DFT results

Ba2CuO4 [I4/mmm] by r2SCAN meta-GGA (remark: metallic, and in good metals electrons carry most of the heat) => electronic thermal conductivity at 300 K from the Wiedemann–Franz law (PBEsol) 9.6 W m⁻¹ K⁻¹, Pugh's ductility index (B/G) 2.09, longitudinal wave velocity 5.02 km s⁻¹, transverse sound velocity 2.72 km s⁻¹, mean sound velocity vm 3.03 km s⁻¹, Debye temperature (ΘD) 367 K, amorphous limit of the lattice thermal conductivity 0.96 W m⁻¹ K⁻¹
cubic Pt7Au [Fm-3m, No. 225] by r2SCAN meta-GGA (remark: metallic, and in good metals electrons carry most of the heat) => κel at 300 K from the Wiedemann–Franz relation 59 W m⁻¹ K⁻¹, Pugh's ductility index (B/G) 4.78, longitudinal wave velocity 3.96 km s⁻¹, transverse sound velocity 1.60 km s⁻¹, mean sound velocity vm 1.81 km s⁻¹, Debye temperature (ΘD) 216 K, amorphous limit of the lattice thermal conductivity 0.64 W m⁻¹ K⁻¹